Compound  Symmetry  Method  Formation energy from the elements [eV per atom]
C13H9CdN5S5  P-1  r2SCAN+rVV10  0.05